Simulation summary

HSE06 predicts that Hf2TiN (Cmmm) has a unit cell volume (Z = 2) of 131.4 Å³. r2SCAN gives Bi₄KCs (P6₃mc) a unit-cell volume of 453.0 Å³ and a number of formula units Z of 2. optPBE-vdW predicts that Fe2AgMg3 (P4/mmm) has a volume of the unit cell (Z = 1) of 97.57 Å³. PBE+U predicts that Co₂S₃O₈ (C2/c) has a unit cell volume of 786.8 Å³ and a number of atoms in the cell of 52. r2SCAN predicts that Al₈Sr₃ (Immm) has a unit cell volume of 548.0 Å³ and a number of formula units Z of 2. LDA predicts that Zn₂Cs (Imma) has a volume of the unit cell (12 atoms) of 401.4 Å³. PBEsol gives ZnMg₇O₈ (R3̄m) a volume of the conventional unit cell (hexagonal axes) of 450.3 Å³ and a number of atoms in the cell of 48. r2SCAN gives Hf₈C₃N₂ (C2/m) a volume of the unit cell of 385.3 Å³ and a number of atoms in the cell of 26. r2SCAN+D4 gives gallaborane (P2₁) a volume of the unit cell of 157.8 Å³ and a number of atoms in the cell of 16. revPBE predicts that Ni₂AuPtSi₄ (Pm) has a unit cell volume of 116.8 Å³ and a number of atoms in the cell of 8. r2SCAN gives CdSnO2 (P21/m) a volume of the conventional unit cell (Z = 2) of 137.3 Å³ and a volume per atom of 17.17 Å³. PBE gives Nb₂TaN₃ (Immm) a volume of the unit cell (Z = 2) of 129.6 Å³. PBEsol gives Sc2InN3 (P-3m1) a unit cell volume (12 atoms) of 139.4 Å³. SCAN predicts that PbCd2Se2Te (P3m1) has a unit cell volume of 158.0 Å³ and a number of formula units Z of 1. LDA predicts that Pd₂Ge (P4/nmm) has a unit cell volume (Z = 2) of 88.91 Å³. PBEsol predicts that Ni₃Pt (R3̄m) has a unit cell volume (hexagonal axes) of 139.9 Å³, a number of formula units Z of 3 and a volume per atom of 11.66 Å³.